Within r2SCAN meta-GGA, MnMgTe2 (I-42d) is found to have a net moment of 0.00 μB/formula unit.
TeSe (P1) was studied in rev-vdW-DF2, where its total magnetic moment per formula unit equals 0.00 μB.
UCl3·7H2O (P-1) was studied in r2SCAN+rVV10, where its total magnetic moment equals 3.0 μB per formula unit.
Within vdW-DF2, Hg3Mn (P4/mmm) is found to have a total magnetic moment of 0.00 μB per formula unit.
cooperite (PtS) was studied in r2SCAN+rVV10, where its total magnetic moment per formula unit equals 0.00 μB.
CrBeO3 (Pmn21) was studied in r2SCAN meta-GGA (remark: the magnetic order is undecided), where its magnetic moment equals 2.0 μB/formula unit.
Within r2SCAN meta-GGA, Ti2MnNiN4 (I-4m2) is found to have a total magnetic moment of 0.00 μB/formula unit.
Within r2SCAN meta-GGA, InZnIr2Co2Zr2 (P-4m2) is found to have a magnetic moment per formula unit of 0.00 μB.